Computed values

r²SCAN+rVV10 predicts that Ra3PoSe2 in P-3m1, #164 has an average partial charge on radium by Bader partitioning of 1.45 e, an average partial charge on polonium by Bader partitioning of -1.39 e and an average partial charge on selenium by Bader partitioning of -1.48 e. r²SCAN gives Au2ZnGa intermetallic in C2/c, #15 an average partial charge on gold by Bader partitioning of -0.63 e, an average partial charge on zinc by Bader partitioning of 0.59 e and an average partial charge on gallium by Bader partitioning of 0.67 e. r²SCAN predicts that BaPd2Ag10 intermetallic in Fmmm, #69 has an average partial charge on barium by Bader partitioning of 1.32 e, an average partial charge on palladium by Bader partitioning of -0.33 e and an average partial charge on silver by Bader partitioning of -0.07 e. r²SCAN gives cesium dysprosium copper sulfide (CsDy2Cu3S5) in Cmcm, #63 an average partial charge on cesium by Bader partitioning of 0.80 e, an average partial charge on dysprosium by Bader partitioning of 1.92 e, an average partial charge on copper by Bader partitioning of 0.46 e and an average partial charge on sulfur by Bader partitioning of -1.20 e. r²SCAN predicts that PdCu5Zn4 intermetallic in C2/m, #12 has an average partial charge on palladium by Bader partitioning of -0.56 e, an average partial charge on copper by Bader partitioning of -0.07 e and an average partial charge on zinc by Bader partitioning of 0.23 e. r²SCAN predicts that Sc3Au4In in P4/mmm has an average partial charge on scandium by Bader partitioning of 1.66 e, an average partial charge on gold by Bader partitioning of -1.36 e and an average partial charge on indium by Bader partitioning of 0.44 e. r²SCAN gives RhPt12Zn3 intermetallic in P4/mmm, #123 an average partial charge on rhodium by Bader partitioning of 0.33 e, an average partial charge on platinum by Bader partitioning of -0.23 e and an average partial charge on zinc by Bader partitioning of 0.81 e. r²SCAN+rVV10 gives C8H24AsGaSi2 in P-1, #2 an average partial charge on gallium by Bader partitioning of 1.12 e, an average partial charge on silicon by Bader partitioning of 2.71 e, an average partial charge on carbon by Bader partitioning of -0.70 e, an average partial charge on arsenic by Bader partitioning of -1.37 e and an average partial charge on hydrogen by Bader partitioning of 0.02 e. r²SCAN predicts that tantalum chromium germanide (TaCrGe) in Pnma, #62 has an average partial charge on tantalum by Bader partitioning of 0.96 e, an average partial charge on chromium by Bader partitioning of 0.45 e and an average partial charge on germanium by Bader partitioning of -1.41 e. r²SCAN gives scandium nickel ruthenium carbide (ScNiRu2C) in P4/mmm, #123 an average partial charge on scandium by Bader partitioning of 1.60 e, an average partial charge on nickel by Bader partitioning of 0.04 e, an average partial charge on ruthenium by Bader partitioning of -0.29 e and an average partial charge on carbon by Bader partitioning of -1.07 e. r²SCAN gives Nb2Ru3Ga intermetallic in Cmmm, #65 an average partial charge on niobium by Bader partitioning of 1.24 e, an average partial charge on ruthenium by Bader partitioning of -0.94 e and an average partial charge on gallium by Bader partitioning of 0.35 e. r²SCAN predicts that V6SnAs in Pm-3 has an average partial charge on vanadium by Bader partitioning of 0.45 e, an average partial charge on tin by Bader partitioning of -1.26 e and an average partial charge on arsenic by Bader partitioning of -1.44 e. r²SCAN+rVV10 gives francium lithium ytterbium iodide (Fr2LiYbI6) in Fm-3m, #225 an average partial charge on francium by Bader partitioning of 0.85 e, an average partial charge on lithium by Bader partitioning of 0.91 e, an average partial charge on ytterbium by Bader partitioning of 1.77 e and an average partial charge on iodine by Bader partitioning of -0.73 e. r²SCAN+rVV10 predicts that SnIBr in P3m1, #156 has an average partial charge on tin by Bader partitioning of 1.07 e, an average partial charge on iodine by Bader partitioning of -0.47 e and an average partial charge on bromine by Bader partitioning of -0.60 e. r²SCAN predicts that AgAu5Zn3 intermetallic in P63/mcm, #193 has an average partial charge on silver by Bader partitioning of 0.10 e, an average partial charge on gold by Bader partitioning of -0.41 e and an average partial charge on zinc by Bader partitioning of 0.64 e. r²SCAN+rVV10 predicts that Y4BiSb2As in P2/m, #10 has an average partial charge on yttrium by Bader partitioning of 1.75 e, an average partial charge on bismuth by Bader partitioning of -1.66 e, an average partial charge on antimony by Bader partitioning of -1.74 e and an average partial charge on arsenic by Bader partitioning of -1.86 e. r²SCAN gives strontium gold neptunium sulfide (Sr2AuNpS5) in Cmc21, #36 an average partial charge on strontium by Bader partitioning of 1.56 e, an average partial charge on gold by Bader partitioning of 0.15 e, an average partial charge on neptunium by Bader partitioning of 2.02 e and an average partial charge on sulfur by Bader partitioning of -1.06 e. r²SCAN gives Pr3Mn4Sn4 in Immm an average partial charge on praseodymium by Bader partitioning of 1.38 e, an average partial charge on manganese by Bader partitioning of 0.24 e and an average partial charge on tin by Bader partitioning of -1.28 e. r²SCAN+rVV10 gives potassium yttrium uranium selenide (K3YU2Se6) in C2/m, #12 an average partial charge on potassium by Bader partitioning of 0.80 e, an average partial charge on yttrium by Bader partitioning of 1.95 e, an average partial charge on uranium by Bader partitioning of 1.84 e and an average partial charge on selenium by Bader partitioning of -1.34 e. r²SCAN+rVV10 predicts that HgSnBi2 intermetallic in R-3m, #166 has an average partial charge on mercury by Bader partitioning of -0.24 e, an average partial charge on tin by Bader partitioning of 0.10 e and an average partial charge on bismuth by Bader partitioning of 0.07 e. r²SCAN predicts that Ca3PdAg3 intermetallic in C2/m, #12 has an average partial charge on calcium by Bader partitioning of 1.37 e, an average partial charge on palladium by Bader partitioning of -1.08 e and an average partial charge on silver by Bader partitioning of -1.01 e. r²SCAN+U gives nickel cobalt tin fluoride (NiCoSnF6) in P312, #149 an average partial charge on nickel by Bader partitioning of 1.49 e, an average partial charge on cobalt by Bader partitioning of 1.54 e, an average partial charge on tin by Bader partitioning of 1.72 e and an average partial charge on fluorine by Bader partitioning of -0.79 e. r²SCAN gives Ti6Co2Ni intermetallic in Fmmm, #69 an average partial charge on cobalt by Bader partitioning of -1.41 e and an average partial charge on nickel by Bader partitioning of -1.46 e. r²SCAN gives PtAl intermetallic in C2/m, #12 an average partial charge on platinum by Bader partitioning of -2.13 e and an average partial charge on aluminum by Bader partitioning of 2.13 e.